Simulation summary

Formula  Space group  Case  Functional  Remark  Mean electron mass [electron masses]
Sr2CuO3  Immm  -  r2SCAN  -  1.80
monoclinic HfSnS4  No. 10  -  r2SCAN+rVV10  -  0.41
B3 BeSe  -  (111) biaxial strain, ε = -3%  GLLB-SC  -  0.34
triclinic Rb2SbCl3F2  No. 2  -  r2SCAN+rVV10  -  1.20
Cs3InCl4  Cmcm  -  r2SCAN+rVV10  -  0.82
tetragonal ordered Ga0.5Al0.5Sb  No. 122  -  PBEsol  doubtful  0.05
C13H6S12  P-1  -  r2SCAN+rVV10  -  3.00
monoclinic Li2Cu3(SeO3)2(SeO4)2  No. 15  -  r2SCAN  -  30.00